First-principles data

Q: What does PBEsol give for Ti2MoN3 in P4/mmm?
A: The volume of the unit cell is 68.17 Å³ and the number of formula units Z is 1.

Q: What does r2SCAN give for VNi6Cu in P-6m2?
A: The unit cell volume is 86.16 Å³, the number of atoms in the cell is 8 and the volume per atom is 10.77 Å³.

Q: What does r2SCAN+U give for KCrF4 in Cmcm?
A: The unit cell volume (24 atoms) is 357.4 Å³.

Task: estimate the r2SCAN+rVV10 result for VTe3 in P2_1/c.
Answer: cell volume V 914.2 Å³ and number of formula units Z 8

Q: What does r2SCAN+SOC give for ScCuIn in P6_3/mmc?
A: The cell volume V is 112.1 Å³ and the number of formula units Z is 2.

Q: What does PET-OMat-S (machine-learned potential) give for Pd6MoSi6 in P6/mmm?
A: The volume of the unit cell (13 atoms) is 196.6 Å³.

Task: estimate the PET-OMAD-S (machine-learned potential) result for Dion–Jacobson rubidium lanthanum tantalate.
Answer: unit cell volume (11 atoms) 169.5 Å³

Task: estimate the PBE result for Ba3SiSe in Pm-3m.
Answer: cell volume V 232.4 Å³ and number of formula units Z 1

Q: What does r2SCAN+rVV10 give for Sr7LaBi6Br2 in Cm?
A: The unit cell volume (Z = 2) is 1185 Å³ and the volume per atom is 37.03 Å³.

Task: estimate the RPBE result for Yb2Ni12P7 in P-6.
Answer: unit cell volume 267.1 Å³ and number of formula units Z 1

Q: What does PBEsol give for ZrWN2 in P-6m2?
A: The volume of the conventional unit cell is 43.64 Å³ and the number of atoms in the cell is 4.

Q: What does PET-OMAD-S (machine-learned potential) give for Sr4Mg4GaSiSn2 in Pm?
A: The unit-cell volume is 332.6 Å³ and the number of atoms in the cell is 12.

Task: estimate the PET-OMat-S (machine-learned potential) result for Nb2RuCu in P4mm.
Answer: volume of the unit cell (Z = 1) 62.88 Å³ and volume per atom 15.72 Å³

Task: estimate the PBE+D3(BJ) result for SnPtS2Se2 in C2/m.
Answer: cell volume V (12 atoms) 270.0 Å³ and volume per atom 22.50 Å³

Task: estimate the PET-OMat-S (machine-learned potential) result for LuCo2In in Pmma.
Answer: cell volume 138.0 Å³ and number of formula units Z 2

Task: estimate the r2SCAN result for Li2Zn3Mo4N8 in P-3m1.
Answer: unit cell volume 162.4 Å³ and number of atoms in the cell 17

Task: estimate the r2SCAN+rVV10 result for Na2SnSe3 in P2_1/c.
Answer: unit-cell volume 655.9 Å³ and number of atoms in the cell 24

Q: What does PBEsol give for VGaRu2 in P4/mmm?
A: The conventional cell volume (4 atoms) is 52.71 Å³.

Q: What does r2SCAN give for TiTaNi6 in P-6m2?
A: The unit-cell volume is 93.68 Å³, the number of formula units Z is 1 and the volume per atom is 11.71 Å³.

Q: What does r2SCAN give for SrCaGa4O8 in Imm2?
A: The cell volume V is 378.0 Å³ and the number of formula units Z is 2.

Q: What does PBEsol give for BaMg2Sb2 in P-3m1?
A: The unit cell volume (5 atoms) is 158.2 Å³ and the volume per atom is 31.64 Å³.

Task: estimate the r2SCAN result for sodalite-type SrB3C3.
Answer: conventional cell volume 115.8 Å³ and number of formula units Z 2

Q: What does BEEF-vdW give for Al5Y in P4/mmm?
A: The unit cell volume is 114.6 Å³ and the number of formula units Z is 1.

Q: What does rigid-ion Morse (force field) give for Mg5ZnO6 in P4/mmm?
A: The volume of the unit cell is 113.4 Å³ and the number of atoms in the cell is 12.

Q: What does Stillinger-Weber (force field) give for HgZnSSe in P3m1?
A: The volume of the unit cell is 191.1 Å³ and the number of formula units Z is 2.

Q: What does r2SCAN give for K2SrPa2O7 in I4/mmm?
A: The volume of the conventional unit cell is 427.2 Å³, the number of atoms in the cell is 24 and the volume per atom is 17.80 Å³.

Task: estimate the HSE06 result for K2ZrCu2S4 in C2/m.
Answer: unit cell volume (18 atoms) 377.4 Å³

Q: What does PBE give for BiOF in Imm2?
A: The cell volume (Z = 10) is 493.5 Å³.

Task: estimate the HSEsol result for Cu16Zn8Sn8PTe7Se23Br in Cm.
Answer: volume of the unit cell 3059 Å³, number of atoms in the cell 128 and volume per atom 23.90 Å³

Q: What does optB88-vdW give for Li2ZnGe in F-43m?
A: The cell volume V is 233.1 Å³ and the number of formula units Z is 4.

Task: estimate the r2SCAN result for Cu5Au3 in Cmmm.
Answer: unit cell volume 221.3 Å³, number of formula units Z 2 and volume per atom 13.83 Å³

Q: What does r2SCAN give for CsBeNbO4 in P6_3?
A: The volume of the unit cell is 247.7 Å³ and the number of atoms in the cell is 14.